AlMg2 (No. 15) by revTPSS -> volume 20.1 Å^3/atom
NiCs2O3 (No. 63) by r2SCAN meta-GGA -> volume 22.2 Å^3/atom